- Ni<sub>2</sub>Mn<sub>3</sub>Ti(PO<sub>4</sub>)<sub>6</sub> (No. 1): r2SCAN+U net magnetic moment per f.u. 7.00 Bohr magnetons
- gadolinium hafnium tantalum oxide (GdHfTaO<sub>6</sub>) (No. 33): HSE (remark: the magnetic order is undecided) net magnetic moment per f.u. 0.00 Bohr magnetons
- Co-Fe-Ni compound Co<sub>3</sub>Fe<sub>2</sub>Ni (No. 25): GGA-PBE (remark: another spin order may be lower) net magnetic moment per f.u. 10.42 Bohr magnetons
- K<sub>2</sub>TeI<sub>4</sub> (No. 123): r2SCAN+rVV10 net magnetic moment per f.u. 0.00 Bohr magnetons
- Sc<sub>3</sub>Hf<sub>6</sub>Os<sub>3</sub>PtSi (No. 194): r²SCAN net magnetic moment per f.u. 0.00 Bohr magnetons
- rhombohedral neodymium oxyfluoride: LDA+U (remark: other calculations of this phase find no net moment) net magnetic moment per f.u. 3.0 Bohr magnetons
- Cu2MnZrSe4 (Fmm2): PBEsol+SOC net magnetic moment per f.u. 0.00 Bohr magnetons
- Sc3Co2Ge3 (Cmcm): r²SCAN net magnetic moment per f.u. 0.00 Bohr magnetons
- ZrNbB2 (Amm2): r²SCAN net magnetic moment per f.u. 0.00 Bohr magnetons
- Mn-Pd-Cd compound MnPd<sub>5</sub>Cd<sub>4</sub> (No. 123): r²SCAN net magnetic moment per f.u. 0.00 Bohr magnetons
- Ti-Co compound TiCo (No. 221): GGA-PBEsol (remark: doubtful) net magnetic moment per f.u. 0.74 Bohr magnetons
- Ni-Pt-Zn compound Ni<sub>2</sub>Pt<sub>8</sub>Zn (No. 12): r²SCAN net magnetic moment per f.u. 3.58 Bohr magnetons
- InBr (indium(I) bromide) (No. 141): HSE06+D3 net magnetic moment per f.u. 0.00 Bohr magnetons
- manganese germanide (Mn<sub>2</sub>Ge) (No. 139): v2-sregTM net magnetic moment per f.u. 3.97 Bohr magnetons
- Co4Ga (I4/m): TM net magnetic moment per f.u. 5.77 Bohr magnetons
- TlIn(BO<sub>3</sub>)<sub>2</sub> (No. 155): HSE net magnetic moment per f.u. 0.00 Bohr magnetons